Simulation summary

Zn(IO3)(OH) in Cc; r2SCAN+rVV10 and r2SCAN; Froehlich coupling parameter of the electron polaron 5.01; e⁻ polaron binding energy 203 meV; hole Fröhlich coupling constant 5.50; average longitudinal optical (LO) phonon energy 37 meV
scandium oxysulfide (Sc₂O₂S) in P6₃/mmc, No. 194; r²SCAN; Froehlich coupling parameter of the electron polaron 1.44; e⁻ polaron binding energy 101 meV; polaron effective mass m*_p (electron) 1.1 m_0; average longitudinal optical (LO) phonon energy 69 meV
SrHfV2O8 in C2/m; r²SCAN; Froehlich coupling parameter of the electron polaron 4.22; e⁻ polaron binding energy 227 meV; polaron effective mass m*_p (electron) 4.4 m_0; hole Fröhlich coupling constant 5.89; average longitudinal optical (LO) phonon energy 50 meV
rubidium hexafluoroantimonate (RbSbF₆) in R-3, No. 148; r²SCAN; Froehlich coupling parameter of the electron polaron 6.33; average longitudinal optical (LO) phonon energy 28 meV
Zn₂SiF₈ in C2/m, No. 12; r²SCAN; Froehlich coupling parameter of the electron polaron 4.07; e⁻ polaron binding energy 215 meV; polaron effective mass m*_p (electron) 1.4 m_0; hole Fröhlich coupling constant 13.7; average longitudinal optical (LO) phonon energy 50 meV
LiAlB14 in Imma; r²SCAN; Froehlich coupling parameter of the electron polaron 1.09; e⁻ polaron binding energy 32 meV; polaron effective mass m*_p (electron) 0.53 m_0; hole Fröhlich coupling constant 1.44; binding energy E_pol of a hole polaron 41 meV; m* (hole polaron) 0.93 m_0
Al₂Te₂Se in Imm2, No. 44; r2SCAN+rVV10 and r2SCAN; Froehlich coupling parameter of the electron polaron 0.562; e⁻ polaron binding energy 19 meV; polaron effective mass m*_p (electron) 0.42 m_0; hole Fröhlich coupling constant 1.01; binding energy E_pol of a hole polaron 36 meV; m* (hole polaron) 1.5 m_0
GeOF₂ in Pnna, No. 52; r2SCAN+rVV10 and r2SCAN; Froehlich coupling parameter of the electron polaron 2.84; e⁻ polaron binding energy 144 meV; polaron effective mass m*_p (electron) 1.1 m_0; average longitudinal optical (LO) phonon energy 49 meV
Sr₅N₂S₂ in C2/m, No. 12; r2SCAN+rVV10 and r2SCAN; Froehlich coupling parameter of the electron polaron 1.37; e⁻ polaron binding energy 56 meV; polaron effective mass m*_p (electron) 0.41 m_0; hole Fröhlich coupling constant 3.85; binding energy E_pol of a hole polaron 159 meV; m* (hole polaron) 6.2 m_0
α-B2O3 in P3121; r²SCAN; Froehlich coupling parameter of the electron polaron 2.71; e⁻ polaron binding energy 338 meV; polaron effective mass m*_p (electron) 3.9 m_0; hole Fröhlich coupling constant 6.28; average longitudinal optical (LO) phonon energy 120 meV
zinc diselenite (ZnSe₂O₅) in Pbcn, No. 60; r²SCAN; Froehlich coupling parameter of the electron polaron 3.67; e⁻ polaron binding energy 202 meV; polaron effective mass m*_p (electron) 3.9 m_0; hole Fröhlich coupling constant 3.58; binding energy E_pol of a hole polaron 197 meV; m* (hole polaron) 3.7 m_0
BaPd(IO3)4 in P1; r²SCAN; Froehlich coupling parameter of the electron polaron 7.55; hole Fröhlich coupling constant 8.80; average longitudinal optical (LO) phonon energy 37 meV
BaHfGeO₅ in C2/c, No. 15; r²SCAN; Froehlich coupling parameter of the electron polaron 2.43; e⁻ polaron binding energy 143 meV; polaron effective mass m*_p (electron) 0.76 m_0; hole Fröhlich coupling constant 6.00; average longitudinal optical (LO) phonon energy 57 meV
potassium indium tungstate (KInW₂O₈) in P-3m1, No. 164; r²SCAN; Froehlich coupling parameter of the electron polaron 6.60; hole Fröhlich coupling constant 6.86; average longitudinal optical (LO) phonon energy 43 meV
defect chalcopyrite CdGa2S4 in I-4; r²SCAN; Froehlich coupling parameter of the electron polaron 0.705; e⁻ polaron binding energy 25 meV; polaron effective mass m*_p (electron) 0.27 m_0; hole Fröhlich coupling constant 1.83; binding energy E_pol of a hole polaron 67 meV
calcium cyanamide (CaCN₂) in R-3m, No. 166; r²SCAN; Froehlich coupling parameter of the electron polaron 2.21; e⁻ polaron binding energy 136 meV; polaron effective mass m*_p (electron) 0.95 m_0; hole Fröhlich coupling constant 3.03; binding energy E_pol of a hole polaron 183 meV; m* (hole polaron) 2.1 m_0
scheelite-type sodium pertechnetate; r²SCAN; Froehlich coupling parameter of the electron polaron 6.47; hole Fröhlich coupling constant 7.61; average longitudinal optical (LO) phonon energy 38 meV
KLi₂(OH)₃ in P2₁/m, No. 11; r2SCAN+rVV10 and r2SCAN; Froehlich coupling parameter of the electron polaron 3.57; e⁻ polaron binding energy 196 meV; polaron effective mass m*_p (electron) 1.2 m_0; average longitudinal optical (LO) phonon energy 52 meV
Ba₂H₃Br in P-3m1, No. 164; r²SCAN; Froehlich coupling parameter of the electron polaron 1.82; e⁻ polaron binding energy 130 meV; polaron effective mass m*_p (electron) 0.79 m_0; hole Fröhlich coupling constant 1.88; binding energy E_pol of a hole polaron 128 meV; m* (hole polaron) 0.76 m_0
YTeO₃(NO₃) in Cmce, No. 64; r2SCAN+rVV10 and r2SCAN; Froehlich coupling parameter of the electron polaron 7.79; hole Fröhlich coupling constant 5.54; average longitudinal optical (LO) phonon energy 57 meV
strontium bismuth phosphide Sr₃BiP in Pnma, No. 62; r2SCAN+rVV10 and r2SCAN; Froehlich coupling parameter of the electron polaron 0.802; e⁻ polaron binding energy 14 meV; polaron effective mass m*_p (electron) 0.17 m_0; hole Fröhlich coupling constant 1.52; binding energy E_pol of a hole polaron 27 meV; m* (hole polaron) 0.70 m_0
Cs₃(B₁₂H₁₂)Br in R-3m, No. 166; r²SCAN; Froehlich coupling parameter of the electron polaron 3.33; e⁻ polaron binding energy 52 meV; polaron effective mass m*_p (electron) 0.85 m_0; average longitudinal optical (LO) phonon energy 15 meV
Ca₂(Se₂O₅)(SeO₃) in P-1, No. 2; r²SCAN; Froehlich coupling parameter of the electron polaron 5.59; hole Fröhlich coupling constant 8.19; average longitudinal optical (LO) phonon energy 51 meV
MgAl2Cl8 in C2/c; r2SCAN+rVV10 and r2SCAN; Froehlich coupling parameter of the electron polaron 1.71; e⁻ polaron binding energy 71 meV; polaron effective mass m*_p (electron) 0.63 m_0; average longitudinal optical (LO) phonon energy 40 meV